Calculated properties

At the r²SCAN level, Heusler Ni2MgSb shows a r2SCAN resistivity of a square wire of width 8 nm at 300 K of 37.0 μΩ-cm.
At the r²SCAN level, Rh2As (space group Fm-3m) shows a r2SCAN resistivity of a square wire of width 8 nm at 300 K of 17.9 μΩ-cm.